Simulation summary

Q: What does r²SCAN give for Mg15Ga (space group P-6m2)?
A: The enthalpy of formation is -0.01 eV/atom.

In the lab, Fe0.6Ni0.4 (alloy, L1_0, P4/mmm) shows a saturation magnetisation of 1.847 T (film, partially ordered, alternate monolayer deposition).
Q: What does r²SCAN+SOC give for tetragonal Fe₃Ni₂ (space group P4/mmm)?
A: The total spin magnetisation (μ₀M_spin) is 2.00 T.

Task: estimate the r²SCAN result for monoclinic MgSc₂Hf₂TiN₆ (space group C2/m).
Answer: mass per unit volume 7.60 g/cm^3, energy relative to the most stable decomposition products 32 meV atom⁻¹, cohesive energy 6.59 eV/atom and DOS(EF) 0.24 per eV per atom

Q: What does HSE06 give for orthorhombic RbNa₂BS₃ (space group Pmmn)?
A: The theoretical band gap is 3.51 eV.

Task: estimate the r²SCAN result for cubic LaRhSi (space group P2₁3).
Answer: unscreened Drude plasma energy 2.23 eV, lowest bulk plasmon energy 13.73 eV, LSPR quality factor −ε′/ε″ (λ = 633 nm) 0.11, absorptance averaged over the solar spectrum in the opaque limit 45 %, luminous transmittance of a 10 nm thick film 26 % and mean interband ε″ (800–2500 nm) 34

Q: What does r²SCAN+rVV10 give for CuAu-ordered GaAlAs₂ (space group P-4m2)?
A: The enthalpy of formation is -0.52 eV/atom.

Task: estimate the r²SCAN+rVV10 result for AuZrTe2 (space group Amm2).
Answer: optical reflectivity R at 450 nm 42 %, optical reflectivity R at 550 nm 40 %, optical reflectivity R at 633 nm 43 % and optical reflectivity R at 650 nm 45 %

Task: estimate the r²SCAN result for tetragonal HfPdAs₂ (space group P4/nmm).
Answer: hafnium electric field gradient (Vzz) -4.26 ×10²¹ V/m², Hf quadrupolar asymmetry parameter ηQ 0.00, absolute value of the nuclear quadrupole coupling constant of hafnium 347 MHz and max. NQR freq. (Hf) 74.4 MHz

Task: estimate the r²SCAN-L result for Si substituting for C in TiTaC2 (space group I41/amd) (1 in 16).
Answer: density of states within about 0.4 eV of the Fermi energy 0.302 states/eV per atom

Task: estimate the AM05 result for monoclinic IrSiTe (space group P2₁/c).
Answer: atomic volume 19.0 Å³ per atom

Task: estimate the LDA result for SeS (space group P1) (+3% biaxial strain in the (001) plane).
Answer: effective mass of electrons 0.79 m0

Q: What does r²SCAN+rVV10 give for NbAt4 (space group C2/m)?
A: The niobium electric field gradient (Vzz) is 3.65 ×10²¹ V/m², the Nb quadrupolar asymmetry parameter ηQ is 0.42, the absolute value of the nuclear quadrupole coupling constant of niobium is 28.2 MHz and the max. NQR freq. (Nb) is 4.63 MHz.

Q: What does PBEsol give for CaPt2AlGa (space group P4/nmm)?
A: The lowest zone-center optical phonon frequency (negative if imaginary) is 51.93 cm⁻¹.

Task: estimate the r²SCAN+U result for monoclinic La₃BiMn₈O₂₀ (space group Pm).
Answer: bismuth electric field gradient (Vzz) 9.78 ×10²¹ V/m², Bi quadrupolar asymmetry parameter ηQ 0.54, absolute value of the nuclear quadrupole coupling constant of bismuth 99.8 MHz and max. NQR freq. (Bi) 16.2 MHz

Q: What does r²SCAN+rVV10 give for monoclinic C₈H₈Br₂F₂ (space group P2₁/c)?
A: The E_hull is 263 meV atom⁻¹, the cohesive energy is 4.44 eV/atom and the mass per unit volume is 2.33 g/cm^3.

Task: estimate the r²SCAN+rVV10 shifted to the HSE06 gap result for trigonal CsSrPrBr₆ (space group P-31c) (remark: 4f levels left out).
Answer: photon energy at which the direct absorption coefficient reaches 1 μm⁻¹ 5.66 eV, theoretical onset energy in excess of the band gap Eg 0.02 eV, photon energy at which the direct absorption coefficient reaches 10 μm⁻¹ 5.71 eV, direct absorption coefficient at 589 nm 0.00 per μm and η_max of an ideal 0.5 μm thick solar cell (direct transitions only) 0.0 %